PET-OMat-S (machine-learned potential) predicts that Bi2RuFeO6 in R3, rhombohedral has a cell volume (hexagonal axes) of 397.0 Å³ and a number of atoms in the cell of 30. TPSS gives SnSiO4 in Imm2, orthorhombic a cell volume of 518.6 Å³ and a number of formula units Z of 4. optB86b-vdW gives CrFeNiCu in P4mm, tetragonal a cell volume (4 atoms) of 44.56 Å³. PBEsol+D3(BJ) gives KAuC2 in P4/mmm, tetragonal a cell volume (4 atoms) of 87.71 Å³. r2SCAN+U predicts that Ag3Ni2F7 in I4/mmm, tetragonal has a cell volume (24 atoms) of 310.6 Å³. PBEsol predicts that Cu3VSe4 in Pmn21, orthorhombic has a cell volume of 326.3 Å³ and a number of atoms in the cell of 16. r²SCAN gives Ru3Ir2Ni2 in R-3m a cell volume (hexagonal axes) of 273.5 Å³ and a number of atoms in the cell of 21. r²SCAN predicts that CsTlSr2Cl6 in I4/mmm, tetragonal has a cell volume (Z = 4) of 1187 Å³ and a volume per atom of 29.67 Å³.